First-principles data

With DFT-r2SCAN, we obtain for beta-Zn2P2O7 in C2/m a cell volume of 236.5 Å³ and a number of formula units Z of 2. With MACE-MPA-0 (machine-learned potential), we obtain for Pt5NiAg4 in P4/mmm a cell volume V of 159.2 Å³ and a number of atoms in the cell of 10. Calculations on InCuP2Se6 in P-31c with PET-OMat-S+D3(BJ) (machine-learned potential) yield a cell volume of 458.3 Å³ and a number of atoms in the cell of 20. Calculations on rock-salt LiBr with SCAN yield a unit cell volume of 164.7 Å³ and a number of formula units Z of 4. With DFT-PBEsol, we obtain for CdSiN2 in R3m a unit-cell volume (hexagonal axes) of 145.6 Å³ and a number of formula units Z of 3. Calculations on Co2Bi2O5 in I-4 with r2SCAN+U+rVV10 yield a unit cell volume (Z = 4) of 547.9 Å³. Calculations on spinel CoCr2O4 in Fd-3m with PET-OMat-S (machine-learned potential) yield a unit cell volume (Z = 8) of 611.2 Å³. With r2SCAN+SOC, we obtain for ThLiNSe in R-3m a unit-cell volume (hexagonal axes) of 458.5 Å³, a number of atoms in the cell of 24 and a volume per atom of 19.11 Å³. With DFT-PBEsol, we obtain for ordered MgMnS1.5Se0.5 in R3m (remark: not the ground state) a unit-cell volume (hexagonal axes) of 543.8 Å³, a number of atoms in the cell of 24 and a volume per atom of 22.66 Å³. Calculations on CuRh3Na2B4 in C222 with DFT-r2SCAN yield a unit cell volume (40 atoms) of 549.2 Å³. With DFT-PBEsol, we obtain for TiHfPbCaO6 in Pm a cell volume V (Z = 1) of 131.4 Å³. Calculations on KAg2PSe4 in I-42m with r2SCAN+D4 yield a conventional cell volume of 408.9 Å³, a number of atoms in the cell of 16 and a volume per atom of 25.55 Å³.